PET-MAD-S 1.6 (machine-learned potential) gives Hg₄ZnTe₅ [I-4m2] a unit cell volume of 680.4 Å³ and a number of formula units Z of 2.
PBEsol gives HfSiO₄ [I4₁md] a unit cell volume (Z = 4) of 243.0 Å³.